| Compound | Symmetry | Method | D(EF) [per eV per atom] |
|---|---|---|---|
| Ba4Sr5 | I4/mmm | r²SCAN | 1.10 |
| La5PTe5 | C2/m | r2SCAN+rVV10 | 0.40 |